Computed values

Tl2GeSe3 (#2) by r²SCAN -> density 6.51 g/cm³, energy above competing phases -2 meV/atom, cohesive energy 3.06 eV/atom [measured: density 6.81 g/cm³ (triclinic, X-ray density)]